First-principles data

formula & space group & method & remark & M$_{tot}$ per f.u. [μB] \\
\hline
ScBi2FeO6 & R-3 & r²SCAN & another spin order may be lower & 5.0 \\
geikielite (MgTiO3) & R-3 & r²SCAN & - & 0.00 \\
LaMg$_3$Ag$_2$ & #191 & r²SCAN & - & 0.00 \\
Ga$_2$GeO$_5$ & #14 & r2SCAN+rVV10 & - & 0.00 \\
NaMgHgBi & #216 & r²SCAN & - & 0.00 \\
GeTeSe & I212121 & r2SCAN+rVV10 & - & 0.00 \\
Y$_2$Al & #62 & r²SCAN & - & 0.00 \\
AcAu$_2$ & #191 & r2SCAN+rVV10 & - & 0.00 \\
FeZn & #123 & r²SCAN & - & 2.5 \\
C15 LaAl$_2$ & - & r²SCAN & - & 0.00 \\
Co$_2$Nb$_3$Ge$_4$ & #12 & LDA & another spin order may be lower & 0.63 \\
Pa$_4$ZrN$_5$ & #87 & GGA-PBEsol & - & 0.00 \\
Fe$_6$Co$_2$NiPd$_3$ & #12 & GGA-PBEsol & another spin order may be lower & 20.88 \\
CuCdO2 & C2/m & r2SCANh & - & 0.00 \\
chalcopyrite CuGaS$_2$ & - & HSE06 & - & 0.00 \\
Zr$_6$TiPd & #139 & r²SCAN & - & 0.00 \\
LiCoF$_4$ & #14 & r²SCAN & - & 0.00 \\
HfTeS & #156 & vdW-DF-cx & - & 0.00 \\
BaLaHOF$_2$ & #11 & r2SCAN+rVV10 & - & 0.00 \\
CaNiO3 & Pm-3m & MN15-L & doubtful; another spin order may be lower & 0.70 \\
Sc$_2$AsSe & #141 & r²SCAN & - & 0.00 \\
Na$_2$NiF$_5$ & #15 & r2SCAN+U & - & 0.00 \\
Ta$_2$WSn & #129 & r²SCAN & - & 0.00 \\
GaV$_2$MoO$_6$ & #146 & r²SCAN & - & 0.00 \\
VNiP$_2$S$_6$ & #5 & r2SCANh & another spin order may be lower & 1.0 \\
TbZrNiSb$_4$ & #25 & r²SCAN & 4f moments left out & 0.00 \\
K$_2$GeH$_6$ & #225 & r2SCAN+rVV10 & - & 0.00 \\
Cr$_4$OS$_3$Br$_4$ & #25 & LDA & another spin order may be lower & 12.0 \\
Sb$_{17}$S$_{27}$ & #1 & r²SCAN & the magnetic order is undecided & 0.82 \\
V$_2$NiCu & #11 & r²SCAN & - & 0.13 \\
LaGaGeO$_5$ & #55 & r²SCAN & - & 0.00 \\
Na$_6$P$_4$O$_{10}$·4H$_2$O & #2 & r²SCAN & - & 0.00 \\